compound & symmetry & system & method & result \\
\hline
barium orthotitanate (001)/GST (0001) junction & - & - & r²SCAN+rVV10 & work of separation 0.28 J/m^2; minimum interfacial distance 3.13 Å; interface dipole (ID) -0.64 eV \\
La8CoNiIr2 & Cmmm & - & r2SCAN & unscreened Drude plasma energy 2.60 eV; minimum Drude plasma frequency over polarization directions 2.22 eV; energy of the lowest-lying plasmon 10.24 eV; −ε$_{1}$/ε$_{2}$ at 633 nm 0.37; fraction of incident sunlight absorbed by an opaque specimen 45 %; daylight transmittance of a 10 nm film 34 % \\
anatase TiO$_{2}$ & - & $\mathrm{Mo_{i}}$ center & HSE06 & (+4/+3) transition level above the valence band 2.92 eV; (+4/+3) transition level below the conduction band 0.75 eV \\
MgZnTeSe & R3m & - & r²SCAN and r²SCAN+rVV10 & static dielectric constant κ 8.4 \\
TiTa & P2$_{1}$/m & - & r²SCAN, from the optical spectrum & plasma frequency ω$_{p}$ of the free electrons 3.12 eV \\
BaLaNpO$_{6}$ & P$\bar{3}$1c & - & HSE06 & theoretical minimum vertical gap between the valence and conduction bands 3.17 eV; bandgap calculated with spin–orbit coupling (SOC) 2.81 eV; theoretical E$_{g}$^dir (with SOC) 2.83 eV \\
NiBi2 on β-Ga2O3(100) & - & - & r2SCAN & interfacial energy σ 0.82 J/m^2 \\
HgAsP & P1 & - & r2SCAN & 11 component of the elastic stiffness tensor in Voigt notation 48.6 GPa; 12 component of the elastic stiffness tensor in Voigt notation 22.7 GPa; 13 component of the elastic stiffness tensor in Voigt notation 25.5 GPa; 22 component of the elastic stiffness tensor in Voigt notation 53.7 GPa; 23 component of the elastic stiffness tensor in Voigt notation 19.9 GPa; 33 component of the elastic stiffness tensor in Voigt notation 59.5 GPa \\